Simulation summary

[DFT (HSE06)] Li4NbO5 in P-1, start: HSE06: band gap of the HSE06 run from which G0W0 starts = 2.05 eV